First-principles data

Task: estimate the DFT-r2SCAN result for ZnTiN<sub>2</sub> (zinc titanium nitride) in No. 9.
Answer: net magnetic moment 0.00 μB per formula unit

Task: estimate the revTPSS result for Cr<sub>3</sub>Si (trichromium silicide) in No. 225 (remark: doubtful; another spin order may be lower).
Answer: net magnetic moment 2.01 μB per formula unit

Q: What does r2SCAN+rVV10 give for Tl<sub>3</sub>BiPu<sub>2</sub>Te<sub>6</sub> in No. 12?
A: The net magnetic moment is 0.00 μB per formula unit.

Q: What does HSEsol give for CaNbO<sub>4</sub> in No. 2?
A: The net magnetic moment is 0.00 μB per formula unit.

Q: What does rev-vdW-DF2 give for TaCo2Al2 in Fmmm (remark: another spin order may be lower)?
A: The net magnetic moment is 2.67 μB per formula unit.

Task: estimate the DFT-r2SCAN result for TiTaTc in No. 99.
Answer: net magnetic moment 0.00 μB per formula unit

Task: estimate the DFT-r2SCAN result for Gd2Hf2O7 in Fd-3m.
Answer: net magnetic moment 0.00 μB per formula unit

Task: estimate the DFT-PBEsol result for MgPt<sub>2</sub>In in No. 225.
Answer: net magnetic moment 0.00 μB per formula unit

Task: estimate the r2SCAN+rVV10 result for ZrW<sub>2</sub>O<sub>7</sub> in No. 7.
Answer: net magnetic moment 0.00 μB per formula unit

Q: What does r2SCAN+rVV10 give for SrCaN in No. 160?
A: The net magnetic moment is 0.00 μB per formula unit.

Task: estimate the r2SCAN+rVV10 result for Co<sub>5</sub>S<sub>4</sub>Br<sub>2</sub> in No. 164.
Answer: net magnetic moment 0.00 μB per formula unit

Task: estimate the DFT (LDA) result for VSb<sub>3</sub>Se<sub>8</sub> in No. 166.
Answer: net magnetic moment 1.03 μB per formula unit

Q: What does r2SCAN+rVV10 give for Ti<sub>5</sub>AlC<sub>3</sub>H in No. 160?
A: The net magnetic moment is 0.00 μB per formula unit.

Q: What does DFT-HSE06 give for KSbO<sub>2</sub> in No. 15?
A: The net magnetic moment is 0.00 μB per formula unit.

Q: What does DFT-r2SCAN give for B6As in R-3m?
A: The net magnetic moment is 0.00 μB per formula unit.

Task: estimate the r2SCAN+rVV10 result for La<sub>2</sub>GaGe<sub>2</sub> in No. 71 (remark: the magnetic order is undecided).
Answer: net magnetic moment 0.4 μB per formula unit